Calculated properties

Q: What does GGA-PBEsol give for trigonal Cd2SeTe in P3m1, trigonal?
A: The volume of the conventional unit cell is 125.0 Å³ and the number of formula units Z is 1.